MS1 gives BaSrTi2O6 (Imm2) (remark: doubtful) a volume of the conventional unit cell (20 atoms) of 250.8 Å³.
r²SCAN gives K2PaF7 (#15) a cell volume V (40 atoms) of 610.4 Å³ and a volume per atom of 15.26 Å³.
r²SCAN gives Lu4SnC2Sb (#187) a volume of the unit cell of 162.7 Å³ and a number of formula units Z of 1.
r2SCAN+rVV10 predicts that B2O3 (R-3c) has a volume of the unit cell (hexagonal axes, Z = 6) of 288.0 Å³ and a volume per atom of 9.600 Å³.
r²SCAN gives Hf2TcIr (Fm-3m) a volume of the unit cell of 274.4 Å³, a number of atoms in the cell of 16 and a volume per atom of 17.15 Å³.
PBE predicts that GeSi2N4 (R3m) has a conventional cell volume (hexagonal axes) of 378.6 Å³ and a number of formula units Z of 6.
r²SCAN gives YSc4S4 (#12) a cell volume (Z = 2) of 355.5 Å³.
r2SCAN+rVV10 gives ScInAl2N4 (#115) a cell volume V of 100.3 Å³, a number of atoms in the cell of 8 and a volume per atom of 12.54 Å³.
r²SCAN gives La2Zr2O7 (#227) a conventional cell volume of 1264 Å³ and a number of formula units Z of 8.
PBEsol predicts that CdZn3S4 (P-4m2) has a volume of the unit cell of 163.8 Å³, a number of formula units Z of 1 and a volume per atom of 20.48 Å³.
r²SCAN gives Cu3(PF6)F6 (#229) a conventional cell volume (Z = 2) of 424.6 Å³.
HSE06 gives delafossite RhPdO2 a unit cell volume (hexagonal axes, Z = 3) of 142.6 Å³.